First-principles data

* As2PtSr2 [C2/m]: r2SCAN, for the best-conducting or the mean polarisation (remark: above a zero of ε1 at 1.64 eV that is too damped to count) energy of the lowest-lying plasmon mode for the most conducting or the mean polarization 13.67 eV
* Hf4N3Si [P63/mmc], wavelength: 532, thickness: 10: PBEsol, for the best-conducting or the mean polarisation (remark: above a zero of ε1 at 4.02 eV that is too damped to count) energy of the lowest-lying plasmon mode for the most conducting or the mean polarization 18.84 eV
* GeLi2Pd [F-43m]: r2SCAN+rVV10, for the best-conducting or the mean polarisation (remark: above a zero of ε1 at 2.93 eV that is too damped to count) energy of the lowest-lying plasmon mode for the most conducting or the mean polarization 14.32 eV
* AlDyNi [P-62m]: r2SCAN, for the best-conducting or the mean polarisation (remark: above a zero of ε1 at 1.42 eV that is too damped to count) energy of the lowest-lying plasmon mode for the most conducting or the mean polarization 15.01 eV
* In3MgSc5 [P63/mcm]: r2SCAN, for the best-conducting or the mean polarisation (remark: above a zero of ε1 at 0.71 eV that is too damped to count) energy of the lowest-lying plasmon mode for the most conducting or the mean polarization 12.96 eV
* Ca2Rh3Si [R-3m]: r2SCAN, for the best-conducting or the mean polarisation (remark: above a zero of ε1 at 1.51 eV that is too damped to count) energy of the lowest-lying plasmon mode for the most conducting or the mean polarization 11.58 eV